Q: What does r2SCAN give for Sr3Au4Zn4 (Immm)?
A: The energy of formation is -0.60 eV/atom.

Task: estimate the r2SCAN result for the (100) Ca3LaMn2O8 surface (Amm2, orthorhombic).
Answer: surface energy 1.05 J/m2